Computed values

When orthorhombic Ti$_{3}$PtP$_{2}$ [Pnma] is calculated with r²SCAN+rVV10, the unit-cell volume is 363.6 Å³, the number of formula units Z is 4 and the volume per atom is 15.15 Å³. When trigonal Cs$_{2}$Ag [P$\bar{3}$m1] is calculated with r²SCAN+rVV10, the cell volume (3 atoms) is 213.0 Å³. We ran r2SCAN meta-GGA on orthorhombic ZnLuNO [Pmma] and found that its volume of the conventional unit cell (8 atoms) is 106.9 Å³. We ran r2SCAN meta-GGA on rhombohedral NiGeF$_{6}$ [R$\bar{3}$] and found that its unit cell volume (hexagonal axes) is 274.7 Å³ and its number of atoms in the cell is 24. We ran r²SCAN+rVV10 on Sc4TlS2 [Cmcm] and found that its unit-cell volume (28 atoms) is 570.9 Å³. When hexagonal Ga$_{3}$Bi [P6$_{3}$/mmc] is calculated with PET-OMat-S (machine-learned potential), the conventional cell volume is 188.6 Å³ and the number of atoms in the cell is 8. We ran PET-OMAD-S (machine-learned potential) on tetragonal Sn$_{2}$AsP [P4/mmm] and found that its volume of the conventional unit cell is 88.56 Å³ and its number of atoms in the cell is 4. When PdPtMnTe6 [P312] is calculated with MACE-MPA-0 (machine-learned potential), the unit-cell volume is 236.3 Å³ and the number of atoms in the cell is 9. When Cs4Ca4AsPSb2 [Aem2] is calculated with r2SCAN meta-GGA, the unit cell volume is 1925 Å³ and the number of formula units Z is 4. We ran r²SCAN+rVV10 on monoclinic cysteine [P2$_{1}$/c] and found that its volume of the conventional unit cell (56 atoms) is 536.5 Å³ and its volume per atom is 9.580 Å³. We ran r2SCAN meta-GGA on cubic MoIrSi [F$\bar{4}$3m] and found that its volume of the unit cell (Z = 4) is 198.2 Å³. When Heusler MnNi2Sb [Fm-3m] is calculated with DFT (PBE), the volume of the unit cell is 222.9 Å³ and the number of atoms in the cell is 16.